DFT results

crystal & space group & functional & result \\
\hline
Sn$_2$AsSe & R$\bar{3}$m, no. 166 & PBEsol & conventional cell volume (hexagonal axes, Z = 3) 295.3 Å³; volume per atom 24.61 Å³ \\
MoBi$_2$O$_6$ & Fmm2, no. 42 & r2SCAN & conventional cell volume (36 atoms) 506.5 Å³ \\